Calculated properties

Compound	Symmetry	Method	Result
La2Cu3SnGe4	P-4m2	DFT-r2SCAN	lanthanum 5d density of states at the Fermi energy per eV per lanthanum atom 0.26; lanthanum 4f density of states at the Fermi energy per eV per lanthanum atom 0.084; copper 3d density of states at the Fermi energy per eV per copper atom 0.084; tin 5s density of states at the Fermi energy per eV per tin atom 0.091; tin 5p density of states at the Fermi energy per eV per tin atom 0.12; germanium 4s density of states at the Fermi energy per eV per germanium atom 0.042
LaRhCN	P4/nmm	DFT-r2SCAN	lanthanum 5d density of states at the Fermi energy per eV per lanthanum atom 0.41; lanthanum 4f density of states at the Fermi energy per eV per lanthanum atom 0.098; rhodium 4d density of states at the Fermi energy per eV per rhodium atom 0.36; carbon 2p density of states at the Fermi energy per eV per carbon atom 0.15; nitrogen 2p density of states at the Fermi energy per eV per nitrogen atom 0.085
CoCu2O7Sr2	P1	r2SCAN+U	strontium 4d density of states at the Fermi energy per eV per strontium atom 0.030; copper 3d density of states at the Fermi energy per eV per copper atom 0.25; cobalt 3d density of states at the Fermi energy per eV per cobalt atom 0.22; oxygen 2p density of states at the Fermi energy per eV per oxygen atom 0.36
Co3Si5Tb2	Ibam	DFT-r2SCAN	terbium 5d density of states at the Fermi energy per eV per terbium atom 0.47; cobalt 3d density of states at the Fermi energy per eV per cobalt atom 0.72; silicon 3p density of states at the Fermi energy per eV per silicon atom 0.22
Ga3Ti5	P6_3/mcm	DFT-r2SCAN	titanium 3d density of states at the Fermi energy per eV per titanium atom 0.69; gallium 4s density of states at the Fermi energy per eV per gallium atom 0.004; gallium 4p density of states at the Fermi energy per eV per gallium atom 0.066
Rh3Te2	Ibam	DFT-r2SCAN	rhodium 4d density of states at the Fermi energy per eV per rhodium atom 0.80; tellurium 5s density of states at the Fermi energy per eV per tellurium atom 0.045; tellurium 5p density of states at the Fermi energy per eV per tellurium atom 0.31
Ba3Si4	Immm	DFT-r2SCAN	barium 5d density of states at the Fermi energy per eV per barium atom 0.73; silicon 3p density of states at the Fermi energy per eV per silicon atom 0.27
B4IrSc	Pbam	DFT-r2SCAN	scandium 3d density of states at the Fermi energy per eV per scandium atom 0.35; iridium 5d density of states at the Fermi energy per eV per iridium atom 0.40; boron 2p density of states at the Fermi energy per eV per boron atom 0.12
CaPd3Rh4O12	Im-3	DFT-r2SCAN	calcium 3d density of states at the Fermi energy per eV per calcium atom 0.065; palladium 4d density of states at the Fermi energy per eV per palladium atom 0.99; rhodium 4d density of states at the Fermi energy per eV per rhodium atom 0.84; oxygen 2p density of states at the Fermi energy per eV per oxygen atom 0.35
Al2Ca2Cu15	R-3m	DFT-r2SCAN	calcium 3d density of states at the Fermi energy per eV per calcium atom 0.36; copper 3d density of states at the Fermi energy per eV per copper atom 0.11; aluminum 3p density of states at the Fermi energy per eV per aluminum atom 0.72
V4SnC2As	P-6m2	DFT-r2SCAN	vanadium 3d density of states at the Fermi energy per eV per vanadium atom 0.89; tin 5s density of states at the Fermi energy per eV per tin atom 0.046; tin 5p density of states at the Fermi energy per eV per tin atom 0.17; carbon 2p density of states at the Fermi energy per eV per carbon atom 0.070; arsenic 4s density of states at the Fermi energy per eV per arsenic atom 0.014; arsenic 4p density of states at the Fermi energy per eV per arsenic atom 0.10
Ga2LaNi5	Immm	DFT-r2SCAN	lanthanum 5d density of states at the Fermi energy per eV per lanthanum atom 0.61; lanthanum 4f density of states at the Fermi energy per eV per lanthanum atom 0.061; nickel 3d density of states at the Fermi energy per eV per nickel atom 0.45; gallium 4s density of states at the Fermi energy per eV per gallium atom 0.053; gallium 4p density of states at the Fermi energy per eV per gallium atom 0.40
AgCa2Y	P4mm	DFT-r2SCAN	calcium 3d density of states at the Fermi energy per eV per calcium atom 0.35; yttrium 4d density of states at the Fermi energy per eV per yttrium atom 0.98; silver 4d density of states at the Fermi energy per eV per silver atom 0.047
CaGa2In2	I4/mmm	DFT-r2SCAN	calcium 3d density of states at the Fermi energy per eV per calcium atom 0.15; indium 5s density of states at the Fermi energy per eV per indium atom 0.084; indium 5p density of states at the Fermi energy per eV per indium atom 0.14; gallium 4s density of states at the Fermi energy per eV per gallium atom 0.058; gallium 4p density of states at the Fermi energy per eV per gallium atom 0.19
Ag4GaTe5	I4/m	r2SCAN+rVV10	silver 4d density of states at the Fermi energy per eV per silver atom 0.16; gallium 4s density of states at the Fermi energy per eV per gallium atom 0.13; gallium 4p density of states at the Fermi energy per eV per gallium atom 0.10; tellurium 5s density of states at the Fermi energy per eV per tellurium atom 0.016; tellurium 5p density of states at the Fermi energy per eV per tellurium atom 0.71
Ho6MnTe2	P-62m	r2SCAN+rVV10	holmium 5d density of states at the Fermi energy per eV per holmium atom 0.58; manganese 3d density of states at the Fermi energy per eV per manganese atom 0.26; tellurium 5s density of states at the Fermi energy per eV per tellurium atom 0.005; tellurium 5p density of states at the Fermi energy per eV per tellurium atom 0.037
LaN3TaZr	P2_1/m	DFT-r2SCAN	lanthanum 5d density of states at the Fermi energy per eV per lanthanum atom 0.20; lanthanum 4f density of states at the Fermi energy per eV per lanthanum atom 0.086; zirconium 4d density of states at the Fermi energy per eV per zirconium atom 0.36; tantalum 5d density of states at the Fermi energy per eV per tantalum atom 0.67; nitrogen 2p density of states at the Fermi energy per eV per nitrogen atom 0.11
NiSi2Sm3	Pnma	DFT-r2SCAN	samarium 5d density of states at the Fermi energy per eV per samarium atom 0.49; nickel 3d density of states at the Fermi energy per eV per nickel atom 0.30; silicon 3p density of states at the Fermi energy per eV per silicon atom 0.20
Sr3RhZn3	C2/m	DFT-r2SCAN	strontium 4d density of states at the Fermi energy per eV per strontium atom 0.72; rhodium 4d density of states at the Fermi energy per eV per rhodium atom 0.43; zinc 3d density of states at the Fermi energy per eV per zinc atom 0.007
AuNbTi2	P4/mmm	DFT-r2SCAN	titanium 3d density of states at the Fermi energy per eV per titanium atom 1.18; niobium 4d density of states at the Fermi energy per eV per niobium atom 0.80; gold 5d density of states at the Fermi energy per eV per gold atom 0.16
CoNbNi2	Amm2	DFT-r2SCAN	niobium 4d density of states at the Fermi energy per eV per niobium atom 0.23; cobalt 3d density of states at the Fermi energy per eV per cobalt atom 0.26; nickel 3d density of states at the Fermi energy per eV per nickel atom 0.20
PdPtScY	F-43m	DFT-r2SCAN	yttrium 4d density of states at the Fermi energy per eV per yttrium atom 0.58; scandium 3d density of states at the Fermi energy per eV per scandium atom 0.65; palladium 4d density of states at the Fermi energy per eV per palladium atom 0.21; platinum 5d density of states at the Fermi energy per eV per platinum atom 0.20
BaSr2Zn2Ga2	R-3m	r2SCAN+rVV10	barium 5d density of states at the Fermi energy per eV per barium atom 0.60; strontium 4d density of states at the Fermi energy per eV per strontium atom 0.65; zinc 3d density of states at the Fermi energy per eV per zinc atom 0.015; gallium 4s density of states at the Fermi energy per eV per gallium atom 0.023; gallium 4p density of states at the Fermi energy per eV per gallium atom 1.00
Ni2PdRh	Pmmm	DFT-r2SCAN	nickel 3d density of states at the Fermi energy per eV per nickel atom 0.98; rhodium 4d density of states at the Fermi energy per eV per rhodium atom 0.85; palladium 4d density of states at the Fermi energy per eV per palladium atom 0.54